Computed values

- LuTiO3Cl in C2/m, at 300 K: r2SCAN meta-GGA frequency below which heat is carried (50%) 55 cm-1, frequency below which heat is carried (90%) 328 cm-1